Calculated properties

Formula  Space group  Functional  Remark  Result
InAgTeS4  Imma, No. 74  HSE06 + spin-orbit coupling  -  intrinsic a-axis thermopower at 600 K -539 μV K⁻¹; intrinsic a-axis thermopower at 900 K -332 μV K⁻¹; Seebeck coefficient along b at zero doping and T = 600 K -680 μV K⁻¹; Seebeck coefficient along b at zero doping and T = 900 K -493 μV K⁻¹; thermoelectric power of the undoped crystal parallel to the c axis at 600 K -647 μV K⁻¹; thermoelectric power of the undoped crystal parallel to the c axis at 900 K -369 μV K⁻¹
ordered ZnSnSb1.5P0.5  C2, No. 5  HSE06 + spin-orbit coupling  -  intrinsic Seebeck coefficient at 300 K -232 μV K⁻¹; intrinsic Seebeck coefficient at 600 K -158 μV K⁻¹; intrinsic Seebeck coefficient at 900 K -124 μV K⁻¹
ScCuSrSeS2  Cmcm, No. 63  HSE06 + spin-orbit coupling  -  intrinsic a-axis thermopower at 900 K -148 μV K⁻¹; Seebeck coefficient along b at zero doping and T = 900 K -686 μV K⁻¹; thermoelectric power of the undoped crystal parallel to the c axis at 900 K 451 μV K⁻¹
ordered Hg0.5Zn0.5S  Pmn2_1, No. 31  HSE06 + spin-orbit coupling  -  intrinsic a-axis thermopower at 900 K -257 μV K⁻¹; Seebeck coefficient along b at zero doping and T = 900 K -823 μV K⁻¹; thermoelectric power of the undoped crystal parallel to the c axis at 900 K -604 μV K⁻¹
LaRh3Si2  P6/mmm  r²SCAN + spin-orbit coupling  The undoped crystal's own electrons and holes change the coefficient by 10 μV/K or more up to 10²¹ per cm³ at 300 K, up to 10²¹ at 600 K and up to 10²¹ at 900 K, and the second set's often at heavier doping and lower temperature too. Those values, of which some even have their sign reversed, hang on the overlap, and on giving electrons and holes the same relaxation time  intrinsic a-axis thermopower at 300 K -3 μV K⁻¹; intrinsic a-axis thermopower at 600 K -9 μV K⁻¹; intrinsic a-axis thermopower at 900 K -16 μV K⁻¹; thermoelectric power of the undoped crystal parallel to the c axis at 300 K 3 μV K⁻¹; thermoelectric power of the undoped crystal parallel to the c axis at 600 K 3 μV K⁻¹; thermoelectric power of the undoped crystal parallel to the c axis at 900 K 2 μV K⁻¹
Zn2Cu2Ca3As4  P-3m1, No. 164  HSE06 + spin-orbit coupling  -  intrinsic a-axis thermopower at 300 K 217 μV K⁻¹; intrinsic a-axis thermopower at 600 K 144 μV K⁻¹; intrinsic a-axis thermopower at 900 K 111 μV K⁻¹; thermoelectric power of the undoped crystal parallel to the c axis at 600 K -218 μV K⁻¹; thermoelectric power of the undoped crystal parallel to the c axis at 900 K -302 μV K⁻¹
Ge3Te2Se  P-3m1, No. 164  r²SCAN + spin-orbit coupling  The undoped crystal's own electrons and holes change the coefficient by 10 μV/K or more up to 10¹⁸ per cm³ at 300 K, up to 10¹⁹ at 600 K and up to 10²⁰ at 900 K, and the second set's often at heavier doping and lower temperature too. Those values hang on the gap, and on giving electrons and holes the same relaxation time. r2SCAN usually makes a gap too narrow. HSE06 gives these bands a gap of 0.29 eV  intrinsic a-axis thermopower at 300 K 103 μV K⁻¹; intrinsic a-axis thermopower at 600 K 54 μV K⁻¹; intrinsic a-axis thermopower at 900 K 39 μV K⁻¹; thermoelectric power of the undoped crystal parallel to the c axis at 300 K 161 μV K⁻¹; thermoelectric power of the undoped crystal parallel to the c axis at 600 K 88 μV K⁻¹; thermoelectric power of the undoped crystal parallel to the c axis at 900 K 60 μV K⁻¹
BaYCuTe3  Cmcm  r²SCAN + spin-orbit coupling  The undoped crystal's own electrons and holes change the coefficient by 10 μV/K or more up to 10¹⁸ per cm³ at 600 K and up to 10¹⁹ at 900 K, and the second set's often at heavier doping and lower temperature too. Those values hang on the gap, and on giving electrons and holes the same relaxation time. r2SCAN usually makes a gap too narrow. HSE06 gives these bands a gap of 0.90 eV  intrinsic a-axis thermopower at 300 K 2 μV K⁻¹; intrinsic a-axis thermopower at 600 K -90 μV K⁻¹; intrinsic a-axis thermopower at 900 K -108 μV K⁻¹; Seebeck coefficient along b at zero doping and T = 600 K -33 μV K⁻¹; Seebeck coefficient along b at zero doping and T = 900 K -26 μV K⁻¹
SnIn2ZnP4  I-42m, No. 121  r²SCAN + spin-orbit coupling  -  intrinsic Seebeck coefficient at 600 K -554 μV K⁻¹; intrinsic Seebeck coefficient at 900 K -320 μV K⁻¹
Cu3AsSeS3  Cm  r²SCAN + spin-orbit coupling  The undoped crystal's own electrons and holes change the coefficient by 10 μV/K or more up to 10²⁰ per cm³ at 300 K, up to 10²¹ at 600 K and up to 10²¹ at 900 K, and the second set's often at heavier doping and lower temperature too. Those values hang on the overlap, and on giving electrons and holes the same relaxation time. r2SCAN can close a real gap. HSE06 gives these bands a gap of 0.39 eV  Seebeck coefficient S of the undoped material at 300 K along the principal axis of lowest conductivity 35 μV K⁻¹; Seebeck coefficient S of the undoped material at 600 K along the principal axis of lowest conductivity 76 μV K⁻¹; Seebeck coefficient S of the undoped material at 900 K along the principal axis of lowest conductivity 106 μV K⁻¹
SnBa2  Pnma, No. 62  r²SCAN + spin-orbit coupling  The undoped crystal's own electrons and holes change the coefficient by 10 μV/K or more up to 10¹⁹ per cm³ at 600 K and up to 10²⁰ at 900 K, and the second set's often at heavier doping and lower temperature too. Those values, of which some even have their sign reversed, hang on the gap, and on giving electrons and holes the same relaxation time. r2SCAN usually makes a gap too narrow. HSE06 gives these bands a gap of 0.38 eV  intrinsic a-axis thermopower at 300 K -258 μV K⁻¹; intrinsic a-axis thermopower at 600 K -120 μV K⁻¹; intrinsic a-axis thermopower at 900 K -113 μV K⁻¹; Seebeck coefficient along b at zero doping and T = 300 K 44 μV K⁻¹; Seebeck coefficient along b at zero doping and T = 900 K -37 μV K⁻¹
TbSb  Fm-3m, No. 225  DFT-HSE06  -  intrinsic Seebeck coefficient at 300 K -4 μV K⁻¹; intrinsic Seebeck coefficient at 600 K -8 μV K⁻¹; intrinsic Seebeck coefficient at 900 K -12 μV K⁻¹